Q: What does DFT-r2SCAN give for orthorhombic MgMnN2 (space group Pnma)?
A: The cell volume V is 171.8 Å³, the number of formula units Z is 4 and the volume per atom is 10.74 Å³.

Task: estimate the DFT-r2SCAN result for WIr (space group Pmma).
Answer: unit cell volume (Z = 4) 119.6 Å³ and volume per atom 14.95 Å³

Q: What does DFT-r2SCAN give for NiAs-type VP?
A: The cell volume is 55.96 Å³ and the number of atoms in the cell is 4.

Q: What does DFT-PBEsol give for rock-salt HfN (space group Fm-3m)?
A: The cell volume is 90.55 Å³ and the number of formula units Z is 4.

Task: estimate the MACE-MPA-0 (machine-learned potential) result for Hf2ZrO6 (space group Immm).
Answer: volume of the unit cell 199.2 Å³ and number of formula units Z 2

Q: What does DFT (LDA) give for face-centered cubic Ni?
A: The cell volume (4 atoms) is 40.23 Å³.

Task: estimate the PET-OMAD-S (machine-learned potential) result for LiAgIn2Se4 (space group I-4).
Answer: cell volume (16 atoms) 424.7 Å³ and volume per atom 26.54 Å³

Q: What does DFT-r2SCAN give for tetragonal MgY2ScN (space group P4/mmm)?
A: The unit-cell volume is 107.9 Å³, the number of formula units Z is 1 and the volume per atom is 21.59 Å³.

Task: estimate the DFT (LDA) result for Ga4AsP3 (space group P-43m).
Answer: volume of the conventional unit cell 162.4 Å³ and number of formula units Z 1

Task: estimate the r2SCAN+D3(BJ)-ATM result for Ca2PtO4 (space group Cmmm).
Answer: volume of the conventional unit cell (Z = 2) 200.0 Å³ and volume per atom 14.28 Å³

Task: estimate the DFT-PBE result for CsCl-type TiRu.
Answer: unit cell volume (2 atoms) 29.26 Å³ and volume per atom 14.63 Å³

Task: estimate the DFT-r2SCAN result for PbYF5 (space group C2/c).
Answer: unit cell volume (Z = 4) 392.0 Å³ and volume per atom 14.00 Å³